SrC$_{2}$ (strontium dicarbide) [#12]; DFT-HSE06; cell volume V 232.7 Å³; number of atoms in the cell 12
Dy$_{3}$Ni$_{6}$Ga$_{2}$ [#229]; DFT-PBE; cell volume V (Z = 4) 698.7 Å³; volume per atom 15.88 Å³
Pb4SnSeTe4 [R-3m]; DFT-r2SCAN; cell volume V (hexagonal axes, 30 atoms) 996.8 Å³
Sr$_{3}$CaSe$_{4}$ [#65]; PBEsol0+SOC; cell volume V 459.4 Å³; number of formula units Z 2; volume per atom 28.71 Å³
ZnReSiO$_{2}$N$_{2}$ [#115]; DFT-r2SCAN; cell volume V (28 atoms) 279.4 Å³
Cu2HgSnS4 [Aem2]; DFT-PBEsol; cell volume V 676.7 Å³; number of atoms in the cell 32
NaGe$_{3}$P$_{3}$ [#26]; DFT-PBE; cell volume V (14 atoms) 330.3 Å³
Zr2RuSi2 [Immm]; MACE-MPA-0 (machine-learned potential); cell volume V (Z = 2) 169.8 Å³